First-principles data

r²SCAN run on Nb2Mn3Si (P63/mmc, hexagonal) finished: volume of the conventional unit cell (12 atoms) = 164.0 Å³
SevenNet-l3i5 (machine-learned potential) run on Ti2W (C2/m) finished: unit cell volume (12 atoms) = 195.1 Å³
r²SCAN run on BaSrCo3O5 (Amm2, orthorhombic) (remark: doubtful: it relaxed to a cell whose proportions differ from the given one's by over 8%) finished: cell volume V = 282.9 Å³, number of formula units Z = 2, volume per atom = 14.14 Å³
PBEsol run on GaAl7N8 (P3m1, trigonal) finished: cell volume V = 169.2 Å³, number of formula units Z = 1
r²SCAN run on 6H-CaAlSi (P63/mmc, hexagonal) finished: conventional cell volume (Z = 6) = 401.0 Å³, volume per atom = 22.28 Å³
rev-vdW-DF2 run on Li2BiSbSe4 (P2/m, monoclinic) finished: volume of the conventional unit cell = 193.3 Å³, number of atoms in the cell = 8
PBEsol run on Ba2Bi2S7 (Imma, orthorhombic) finished: unit cell volume = 1215 Å³, number of formula units Z = 4, volume per atom = 27.62 Å³
PBEsol run on Lu2CoAl8 (P4/mmm, tetragonal) finished: unit cell volume (11 atoms) = 187.3 Å³
r²SCAN+rVV10 run on BaSr8As6 (R-3) finished: conventional cell volume (hexagonal axes, Z = 3) = 1490 Å³
PBEsol run on CsRbS3 (Cmc21, orthorhombic) finished: volume of the conventional unit cell (20 atoms) = 619.4 Å³, volume per atom = 30.97 Å³
r²SCAN+rVV10 run on Au2Sc2SnS4 (Amm2) finished: volume of the conventional unit cell (Z = 8) = 1593 Å³
r²SCAN+rVV10 run on Ba2GaBi3 (Pmm2) finished: volume of the conventional unit cell = 222.8 Å³, number of formula units Z = 1, volume per atom = 37.14 Å³
LDA run on AgIn (P-6m2, hexagonal) finished: volume of the conventional unit cell = 38.23 Å³, number of formula units Z = 1
PET-MAD-S 1.6 (machine-learned potential) run on Cd3ZnSe4 (P-43m, cubic) finished: unit cell volume = 217.3 Å³, number of atoms in the cell = 8
PBEsol run on Ga4AlN3As2 (Imm2, orthorhombic) finished: unit cell volume = 294.3 Å³, number of formula units Z = 2, volume per atom = 14.72 Å³
PBEsol run on Ta2Si (I4/mcm, tetragonal) finished: volume of the conventional unit cell (12 atoms) = 189.8 Å³
LDA run on BaAgSeF (P4/nmm, tetragonal) finished: unit cell volume (8 atoms) = 165.2 Å³
AM05 run on LiZrNO (Pmmn, orthorhombic) finished: volume of the conventional unit cell = 86.51 Å³, number of atoms in the cell = 8, volume per atom = 10.81 Å³
EAM (force field) run on Ti2Pt2CoCu3 (Pm, monoclinic) finished: cell volume V (Z = 1) = 108.1 Å³, volume per atom = 13.52 Å³
PBEsol run on Zr2PtGe2 (C2/m, monoclinic) finished: volume of the unit cell = 355.1 Å³, number of atoms in the cell = 20
HISS run on Ti3SiO (Cmcm, orthorhombic) finished: conventional cell volume (20 atoms) = 253.7 Å³, volume per atom = 12.68 Å³
PET-OMat-S (machine-learned potential) run on GaInNAs (P3m1, trigonal) finished: volume of the unit cell (4 atoms) = 78.06 Å³, volume per atom = 19.52 Å³
HSE06 run on Ag2CuTaTe4 (P-42m, tetragonal) finished: volume of the conventional unit cell (Z = 1) = 253.9 Å³
PET-OMat-S+D3(BJ) (machine-learned potential) run on Be2CdHgSe4 (I-4) finished: conventional cell volume = 349.7 Å³, number of formula units Z = 2